formula, symmetry, case, theory, result
BBaBeP2, #26, -, DFT-r2SCAN, smallest principal value of ħω_p 1.96 eV; planar-surface αs 72 %; LSPR quality factor −ε′/ε″ (λ = 633 nm) 0.00; reflectance R at λ = 633 nm 15 %; visible light transmittance of a film 10 nm thick 75 %; polarization contrast in reflectance at 633 nm 5 points
AlH6LiMg, #150, -, DFT-r2SCAN, ρ_calc 1.35 g/cm3; energy above the convex hull of competing phases -12 meV/atom; cohesion energy 2.57 eV atom⁻¹
Y2CuO2I3, P4/nmm, -, r2SCAN+rVV10, ρ_calc 5.62 g/cm3; energy above the convex hull of competing phases 10 meV/atom; cohesion energy 5.18 eV atom⁻¹
rock-salt YS, Fm-3m, "+2% uniaxial strain along [110], other dimensions held", DFT-r2SCAN, D(E) averaged from about 0.2 eV below to about 0.2 eV above EF 0.451 states/eV per atom; mean carrier speed at the Fermi energy 8.747 10⁵ m/s; Drude plasma energy ħω_p averaged over directions 6.761 eV; mean ρ0 × λ over crystal directions 10.23 10⁻¹⁶ Ω m²; strain-induced change in total energy 3.938 meV/atom; uniaxial stress (tension positive) 2.968 GPa
CHfPTi, #123, -, DFT-PBEsol, softest optical mode frequency at q = 0 (negative if unstable) -62.39 cm^-1
CsTiCuBi2, I-4m2, -, DFT-PBE, net magnetization 0.00 μB per atom
CHfN3Ti3, #221, -, DFT-r2SCAN, net magnetization 0.00 μB per atom
chalcopyrite AlCuSe2, -, -, the Wannier-Mott model (on r2SCAN's masses and permittivity), exciton Bohr radius (Wannier-Mott model) 31.1 Å; Eb (Wannier-Mott) 0.034 eV
AuSiU, #62, -, DFT-PBE, formation energy from the elements -0.26 eV atom⁻¹
antiperovskite PPt3Sr, -, -, DFT-r2SCAN, net magnetization 0.00 μB per atom
Ba3O9SrTa2, #164, -, DFT-r2SCAN, ρ_calc 7.16 g/cm3; energy above the convex hull of competing phases -31 meV/atom; cohesion energy 6.57 eV atom⁻¹
AgAlS2, #156, uniaxial [0001] strain of +0.75%, DFT-PBEsol, second-order elastic constant C33 193.3 GPa; second-order elastic constant C44 25.00 GPa; strain-induced change in total energy 0.487 meV/atom; uniaxial stress (tension positive) 1.202 GPa; Poisson's ratio from the Hill-averaged bulk and shear moduli 0.314; polycrystalline longitudinal sound velocity 5.412 km/s